Compound & Symmetry & Theory & Enthalpy of formation [eV atom⁻¹] \\
\hline
In1 S2 Y1 & R-3m & r²SCAN & -1.64 \\
La2CuRhO6 & R-3 & r²SCAN & -2.32 \\
Tl2PbNpI8 & P2/m & r²SCAN+U & -0.88 \\
Cd1 Cr4 Cu1 S8 & F-43m & r²SCAN & -0.93 \\